Calculated properties

Q: What does HSE06 give for aluminate sodalite Al$_{6}$Ca$_{4}$O$_{12}$Te?
A: The calculated smallest direct gap is 4.19 eV and the calculated band gap with SOC is 3.98 eV.

Task: estimate the r2SCAN result for CeCuOTe (space group P2$_{1}$/m).
Answer: K$_{0}$ 72 GPa

Q: What does r2SCAN give for NiSnTm (space group Pnma)?
A: The average interband contribution to Im(ε) in the 800–2500 nm range is 20.

Task: estimate the r2SCAN result for NiPdTe$_{2}$ (space group P$\bar{1}$).
Answer: reflectance (λ = 450 nm) 42 %, reflectance (λ = 550 nm) 53 %, reflectance (λ = 633 nm) 60 % and reflectance (λ = 650 nm) 61 %

Task: estimate the r2SCAN result for Ba$_{3}$CuO$_{9}$Sb$_{2}$ (space group Cmc2$_{1}$).
Answer: shortest Sb–O bond length 1.93 Å, shortest Cu–O bond length 1.98 Å and shortest Ba–O bond length 2.67 Å

Q: What does vdW-DF3-opt1 give for the $\mathrm{Ru_{Ti}}$[0] defect in Ba$_{2}$O$_{6}$RuTi (space group Fm$\bar{3}$m) (40-atom supercell, elemental reference states)?
A: The formation energy is 7.2 eV.

Task: estimate the r2SCAN result for CaGaSr$_{2}$ (space group I$\bar{4}$).
Answer: logarithmic volume derivative of the magnetic moment 0.82 and bulk modulus 21.0 GPa

Task: estimate the HSE06 result for PdTe$_{5}$ (space group P2/m).
Answer: lowest Γ-point phonon frequency excluding acoustic modes (imaginary reported as negative) 43.71 cm⁻¹

Q: What does r²SCAN + spin-orbit coupling give for electrons in SrSnF4 (space group P4/nmm)?
A: The Seebeck coefficient α for a doping density of 1e+18/cm³ at 300 K is -577 μV/K, the Seebeck coefficient α for a doping density of 1e+19/cm³ at 300 K is -379 μV/K, the Seebeck coefficient α for a doping density of 1e+20/cm³ at 300 K is -182 μV/K and the Seebeck coefficient α for a doping density of 1e+21/cm³ at 300 K is -31 μV/K.

Q: What does r2SCAN give for N$_{2}$Zr$_{3}$ (space group R$\bar{3}$c)?
A: The electronic DOS at the Fermi energy is 0.38 per eV per atom.

Q: What does r²SCAN+rVV10 give for NiBi3 (space group P21/m)?
A: The interband contribution to ε$_{2}$ at 0.5 eV is 65, the interband contribution to ε$_{2}$ at 0.75 eV is 54, the interband contribution to ε$_{2}$ at 1 eV is 46, the interband contribution to ε$_{2}$ at 1.25 eV is 38, the interband contribution to ε$_{2}$ at 1.5 eV is 30 and the interband contribution to ε$_{2}$ at 2 eV is 23.

Task: estimate the r2SCAN result for F$_{8}$Na$_{6}$Pd (space group Fm$\bar{3}$m).
Answer: heat of formation -2.6 eV/atom

Q: What does r²SCAN+rVV10 give for Ba$_{2}$OSb$_{2}$Zn$_{2}$ (space group P6$_{3}$/mmc) (at a temperature of 600 K)?
A: The κ$_{lat}$ (a axis) is 1.8 W/(m K), the lattice thermal conductivity along the b axis is 1.8 W/(m K) and the lattice part of the thermal conductivity along c is 1.4 W/(m K).

Task: estimate the r²SCAN+U result for BaO$_{6}$VW (space group C2).
Answer: magnetic Curie temperature 12 K, mean-field ordering temperature 19 K, asymptotic Curie temperature 19 K, energy width of the spin-wave spectrum 15 meV, spin wave stiffness parameter D$_{sw}$ 24 meV Å² and exchange stiffness A 0.07 pJ/m

Task: estimate the r2SCAN result for GeMgMn (space group P4/nmm).
Answer: α$_{V}$/3 at 1000 K 17.3 10⁻⁶/K

Task: estimate the PBEsol result for Al$_{2}$CaF$_{8}$ (space group P2$_{1}$/m).
Answer: total magnetic moment per atom 0.0 μB/atom

Task: estimate the r²SCAN+rVV10 result for tin ditelluride (space group Pbca).
Answer: density of states at the Fermi energy including spin-orbit interaction 0.23 per eV per atom

Task: estimate the r²SCAN+U result for O$_{5}$ScTi$_{2}$ (space group Cc).
Answer: B/G 2.17, v$_{l}$ 8.61 km/s, transverse sound velocity 4.60 km/s, average sound speed v$_{avg}$ 5.14 km/s, Debye temperature 682 K and κ$_{L}$,min 2.0 W/(m K)

Task: estimate the r2SCAN result for D022 VNi3 (space group I4/mmm).
Answer: phonon free energy F$_{ph}$(50 K) 39 meV atom⁻¹, phonon free energy F$_{ph}$(100 K) 38 meV atom⁻¹, phonon free energy F$_{ph}$(200 K) 25 meV atom⁻¹, phonon free energy F$_{ph}$(298 K) 3 meV atom⁻¹, phonon free energy F$_{ph}$(600 K) -108 meV atom⁻¹ and phonon free energy F$_{ph}$(1000 K) -314 meV atom⁻¹

Task: estimate the r2SCAN result for Al$_{2}$Co$_{3}$CuHf$_{2}$ (space group P3m1).
Answer: shear modulus μ 78.9 GPa, elastic modulus (E) 200 GPa, Poisson ratio 0.27, volumetric mass density 9.27 g/cm3, bulk modulus 143 GPa and universal elastic anisotropy (A$_{U}$) 0.03

Task: estimate the r²SCAN+rVV10 result for glassy Al$_{0.56}$Zr$_{0.39}$Hf$_{0.05}$O$_{1.72}$ (remark: a learned potential made the glass; this method failed its lab check; its conductivities tend to be low).
Answer: Allen-Feldman thermal conductivity at 300 K 1.06 W/(m K) and thermal diffusivity at 300 K 0.429 mm²/s

Task: estimate the r²SCAN+D3(BJ) result for elpasolite Br$_{6}$Cs$_{2}$InNa.
Answer: atomic volume 34 Å3/atom

Q: What does HSE12s give for AuO$_{2}$Rh (space group P6$_{3}$/mmc)?
A: The elastic tensor component C$_{13}$ is 153.0 GPa, the elastic tensor component C$_{33}$ is 442.6 GPa, the elastic tensor component C$_{44}$ is 37.09 GPa, the isotropic Poisson ratio (VRH) is 0.354, the polycrystalline longitudinal elastic wave velocity v$_{l}$ is 5.111 km/s and the transverse sound velocity v$_{t}$ of the polycrystalline aggregate is 2.427 km/s.

Q: What does r²SCAN+rVV10 give for IPaS$_{4}$ (space group P2$_{1}$/m)?
A: The m$_{e}$* is 6.50 m₀.